[r2SCAN] CsNa(ClO3)2 (space group C2/c, no. 15): unit cell volume = 760.8 Å³, number of atoms in the cell = 40
[LDA] Ag2SiS3 (space group Cmc21, no. 36): unit cell volume (24 atoms) = 477.7 Å³
[PBEsol+D3(BJ)] Zn2PCl (space group P3m1, no. 156): unit cell volume = 82.40 Å³, number of atoms in the cell = 4, volume per atom = 20.60 Å³
[revTPSS] L10 VIr (space group P4/mmm, no. 123): unit cell volume = 27.02 Å³, number of atoms in the cell = 2
[PBEsol+D3(BJ)] Mg3HgS4 (space group P-43m): unit cell volume (8 atoms) = 183.5 Å³, volume per atom = 22.94 Å³
[PET-MAD-S 1.6 (machine-learned potential)] Al3B2Sb5 (space group I-4m2): unit cell volume (Z = 2) = 491.0 Å³, volume per atom = 24.55 Å³
[optPBE-vdW] GaB4As4Sb (space group Imm2, no. 44): unit cell volume (20 atoms) = 336.7 Å³, volume per atom = 16.84 Å³
[r2SCAN] TiCoGe (space group P-62m): unit cell volume (Z = 3) = 121.7 Å³